K6Na3Al3H4F14 in Immm by r2SCAN -> unit cell volume (Z = 2) 790.8 Å³, volume per atom 13.18 Å³
Mn5Co2Al in Pmn21 by r2SCAN -> unit cell volume 208.5 Å³, number of atoms in the cell 16
Mo$_{5}$Sc in C2/m by SevenNet-0 (machine-learned potential) -> unit cell volume 203.6 Å³, number of atoms in the cell 12
Zn$_{6}$MnLi in P4/mmm by r2SCAN -> unit cell volume 111.3 Å³, number of formula units Z 1
Li$_{2}$SiS$_{3}$ in Cmc2$_{1}$ by r2SCAN -> unit cell volume 469.7 Å³, number of atoms in the cell 24, volume per atom 19.57 Å³
Ge$_{3}$TiO$_{8}$ in Pmmm by r2SCAN -> unit cell volume 115.8 Å³, number of atoms in the cell 12, volume per atom 9.648 Å³
VTiN$_{2}$ in C2/m by CHGNet 0.3.0 (machine-learned potential) -> unit cell volume (Z = 4) 148.2 Å³
KZn₄B₃O₉ in P2/c by optB88-vdW -> unit cell volume (34 atoms) 433.2 Å³
Ni$_{3}$Tc in Pm-3m by r2SCAN (remark: doubtful) -> unit cell volume (4 atoms) 46.82 Å³
Mg$_{4}$Te$_{5}$O$_{3}$ in R3 by PBEsol -> unit cell volume (hexagonal axes, Z = 3) 711.7 Å³, volume per atom 19.77 Å³
TaNbRu2 in P4/mmm by MACE-MPA-0 (machine-learned potential) -> unit cell volume 64.91 Å³, number of formula units Z 1, volume per atom 16.23 Å³
KGe$_{2}$N$_{3}$ in Cmc2$_{1}$ by r2SCAN+rVV10 -> unit cell volume 312.5 Å³, number of atoms in the cell 24, volume per atom 13.02 Å³
Th$_{2}$SeS$_{5}$ in Pm by SevenNet-l3i5+D3(BJ) (machine-learned potential) -> unit cell volume 204.3 Å³, number of formula units Z 1
K3BeCl5 in I4/mcm by r2SCAN+rVV10 -> unit cell volume (Z = 4) 905.4 Å³
A15 IrNb$_{3}$ by r2SCAN -> unit cell volume 136.4 Å³, number of formula units Z 2, volume per atom 17.05 Å³
YAl$_{5}$ in P4/mmm by MACE-MPA-0 (machine-learned potential) -> unit cell volume 114.3 Å³, number of formula units Z 1, volume per atom 19.05 Å³
Ti5Ir in P4/mmm by PBEsol -> unit cell volume 95.20 Å³, number of formula units Z 1, volume per atom 15.87 Å³
stannite-type HgCu$_{2}$SiTe$_{4}$ by HSEsol -> unit cell volume 435.0 Å³, number of atoms in the cell 16
VAsO5 in P21/c by PBE+U -> unit cell volume (28 atoms) 388.6 Å³
In2Ga2STe5 in Cm by r2SCAN -> unit cell volume 659.5 Å³, number of formula units Z 2
Sn$_{5}$GaMn$_{6}$Nd in P-6m2 by r2SCAN -> unit cell volume 252.7 Å³, number of formula units Z 1
AlInYAs₃ in I4mm by PET-OMAD-S (machine-learned potential) -> unit cell volume (Z = 2) 261.8 Å³
beta-PbO$_{2}$ in P4$_{2}$/mnm by LDA -> unit cell volume (Z = 2) 84.53 Å³
C3H6N8 in P-1 by HSE06+D3(BJ) -> unit cell volume 291.8 Å³, number of atoms in the cell 34, volume per atom 8.583 Å³
Na$_{3}$PS$_{4}$ in Pmn2$_{1}$ by PBEsol -> unit cell volume (Z = 2) 410.0 Å³
TiBa$_{2}$OF$_{6}$ in Cc by r2SCAN+U+rVV10 -> unit cell volume (40 atoms) 603.6 Å³
Ag2SiS3 in Cmc21 by MS1 -> unit cell volume (24 atoms) 515.6 Å³
Co6SiGe3 in Cm by r2SCAN -> unit cell volume 243.6 Å³, number of atoms in the cell 20
antiperovskite InSc$_{3}$B in Pm-3m by LDA -> unit cell volume 96.20 Å³, number of atoms in the cell 5
ZrFeNiPd3 in R3m by r2SCAN -> unit cell volume (hexagonal axes, Z = 3) 277.5 Å³, volume per atom 15.42 Å³
ReBi$_{2}$LuO$_{8}$ in Cm by r2SCAN -> unit cell volume 464.6 Å³, number of atoms in the cell 24, volume per atom 19.36 Å³
MgCsCl$_{3}$ in P6$_{3}$/mmc by r2SCAN+rVV10 -> unit cell volume (10 atoms) 274.0 Å³